Computed values

Ir2ZrAl (space group I4/mmm)
functional: DFT-r2SCAN
ΔEf: -1.00 eV atom⁻¹

CsSnTeSe2 (space group P-1, no. 2)
functional: DFT-HSE06
calculated smallest direct gap: 1.47 eV
calculated energy gap including spin-orbit interaction: 1.15 eV

AgZnIrF6 (space group P-31c, no. 163)
functional: DFT-r2SCAN
shear modulus G: 14.6 GPa
E: 40.2 GPa
lateral contraction ratio ν: 0.38
crystallographic density Dx: 6.19 g/cm3
modulus of hydrostatic compression: 47.1 GPa
AU: 1.1

PrHo3S6 (space group P21/m, no. 11), praseodymium vacancy defect (Vac_Pr), in the growth that favours it most
functional: r2SCAN with HSE06 band edges
remark: further charges may be stable
formation energy with the Fermi level at midgap: 2.06 eV

CdBeSeTe (space group Pmm2, no. 25)
functional: r2SCAN+D3(BJ)-ATM
calculated Eg (direct): 1.494 eV

MgCr4S8 (space group R3m, no. 160)
functional: r2SCAN + spin-orbit coupling
magnetization due to electron spin: 0.49 T

jimboite (manganese orthoborate), at 600 K
functional: r2SCAN+U
heat-carrier mean free path (median): 7.6 nm
median velocity of the phonons responsible for heat conduction: 3.3 km/s
median phonon lifetime (heat-carrying modes): 2.4 ps

Rb3PrPm2Te6 (space group C2/m)
functional: r2SCAN+rVV10
DOS effective mass md* of the conduction band: 1.3 m_e
conduction band effective density of states Nc at room temperature: 3.7e+19 per cm³
energy separation between the two lowest conduction bands: 0.21 eV
valence-band hole effective mass: 0.55 m_e
hole DOS mass mdh: 1.1 m_e
effective density of states in the valence band at room temperature: 2.8e+19 per cm³